First-principles data

LiTl3F6 in Fm-3m, no. 225 was studied in r2SCAN, where its electron density of states mass equals 5.1 m_e, its effective density of conduction states at 300 K equals 2.9e+20 per cm³, its distance to the next conduction band equals 1.83 eV, its hole mass equals 2.1 m_e, its hole density of states mass equals 12 m_e and its effective density of valence states at 300 K equals 1e+21 per cm³.
ZnZr(SO4)3 in R3c, no. 161 was studied in r2SCAN, where its electron density of states mass equals 8.6 m_e, its effective density of conduction states at 300 K equals 6.3e+20 per cm³, its distance to the next conduction band equals 0.00 eV, its hole mass equals 7.1 m_e, its hole density of states mass equals 11 m_e and its effective density of valence states at 300 K equals 9.4e+20 per cm³.
Ca(BF4)2 (calcium tetrafluoroborate) in C2/c, no. 15 was studied in r2SCAN, where its electron density of states mass equals 0.71 m_e, its effective density of conduction states at 300 K equals 1.5e+19 per cm³, its distance to the next conduction band equals 0.53 eV, its hole mass equals 29 m_e, its hole density of states mass equals 24 m_e and its effective density of valence states at 300 K equals 3e+21 per cm³.
GdMoN3 in C2/c, no. 15 was studied in r2SCAN, where its electron density of states mass equals 2.3 m_e, its effective density of conduction states at 300 K equals 8.5e+19 per cm³, its distance to the next conduction band of its spin equals 0.05 eV, its distance to the conduction bottom of the other spin equals 0.05 eV, its hole mass equals 1.1 m_e and its hole density of states mass equals 0.79 m_e.
AgCuHgSiS4 in I-4 was studied in r2SCAN, where its electron density of states mass equals 0.18 m_e, its effective density of conduction states at 300 K equals 2e+18 per cm³, its distance to the next conduction band equals 1.95 eV, its hole mass equals 1.2 m_e, its hole density of states mass equals 2.4 m_e and its effective density of valence states at 300 K equals 9.5e+19 per cm³.
Sr2V(PO4)3 in C2/c, no. 15 was studied in r2SCAN, where its electron density of states mass equals 9.8 m_e, its effective density of conduction states at 300 K equals 7.7e+20 per cm³, its distance to the next conduction band equals 0.00 eV, its hole mass equals 6.6 m_e, its hole density of states mass equals 9.2 m_e and its effective density of valence states at 300 K equals 7.1e+20 per cm³.
RbUCl5 in C2/c was studied in r2SCAN+U, where its electron density of states mass equals 20 m_e, its effective density of conduction states at 300 K equals 2.2e+21 per cm³, its distance to the next conduction band of its spin equals 0.30 eV, its hole density of states mass equals 28 m_e, its effective density of valence states at 300 K equals 3.7e+21 per cm³ and its distance to the next valence band of its spin equals 0.02 eV.
CrCl3·6H2O in C2/c, no. 15 was studied in r2SCAN+U+rVV10, where its electron density of states mass equals 7.4 m_e, its effective density of conduction states at 300 K equals 5e+20 per cm³, its distance to the next conduction band of its spin equals 0.00 eV, its distance to the conduction bottom of the other spin equals 0.85 eV, its hole mass equals 11 m_e and its hole density of states mass equals 10 m_e.
Within r2SCAN, ZnSeO3 (zinc selenite) in P2_1/c, no. 14 is found to have an electron density of states mass of 1.7 m_e, an effective density of conduction states at 300 K of 5.6e+19 per cm³, a distance to the next conduction band of 0.41 eV, a hole mass of 2.8 m_e, a hole density of states mass of 6.0 m_e and an effective density of valence states at 300 K of 3.7e+20 per cm³.
KNaPaBr6 in P-31c, no. 163 was studied in r2SCAN+rVV10, where its electron density of states mass equals 24 m_e, its effective density of conduction states at 300 K equals 2.9e+21 per cm³, its distance to the next conduction band of its spin equals 0.00 eV, its distance to the conduction bottom of the other spin equals 0.40 eV, its hole density of states mass equals 23 m_e and its effective density of valence states at 300 K equals 2.8e+21 per cm³.
Within r2SCAN, La2O2(CN2) in P-3m1 is found to have an electron density of states mass of 3.5 m_e, an effective density of conduction states at 300 K of 1.7e+20 per cm³, a distance to the next conduction band of 0.88 eV, a hole mass of 2.4 m_e, a hole density of states mass of 15 m_e and an effective density of valence states at 300 K of 1.4e+21 per cm³.
FePaTcO6 in P-31c, no. 163 was studied in r2SCAN+U, where its electron density of states mass equals 2.4 m_e, its effective density of conduction states at 300 K equals 9.2e+19 per cm³, its distance to the next conduction band of its spin equals 0.03 eV, its distance to the conduction bottom of the other spin equals 0.19 eV, its hole mass equals 4.7 m_e and its hole density of states mass equals 6.6 m_e.
Within r2SCAN+rVV10, SbBr3 in Pnma is found to have an electron density of states mass of 3.0 m_e, an effective density of conduction states at 300 K of 1.3e+20 per cm³, a distance to the next conduction band of 0.00 eV, a hole mass of 1.8 m_e, a hole density of states mass of 3.4 m_e and an effective density of valence states at 300 K of 1.6e+20 per cm³.
Within r2SCAN, ordered Zr0.5Ti0.5PdSn in Pm, no. 6 is found to have an electron density of states mass of 1.8 m_e, an effective density of conduction states at 300 K of 6.1e+19 per cm³, a distance to the next conduction band of 0.00 eV, a hole mass of 1.0 m_e, a hole density of states mass of 3.2 m_e and an effective density of valence states at 300 K of 1.4e+20 per cm³.
Within r2SCAN+U+rVV10, RbTl2WCl8 in P2/m is found to have an electron density of states mass of 3.8 m_e, an effective density of conduction states at 300 K of 1.8e+20 per cm³, a distance to the next conduction band of its spin of 0.17 eV, a hole mass of 1.1 m_e, a hole density of states mass of 3.0 m_e and an effective density of valence states at 300 K of 1.3e+20 per cm³.
BaV8O16 in P-1, no. 2 was studied in r2SCAN+U, where its electron density of states mass equals 6.8 m_e, its effective density of conduction states at 300 K equals 4.5e+20 per cm³, its distance to the next conduction band of its spin equals 0.04 eV, its distance to the conduction bottom of the other spin equals 0.87 eV, its hole mass equals 5.2 m_e and its hole density of states mass equals 3.7 m_e.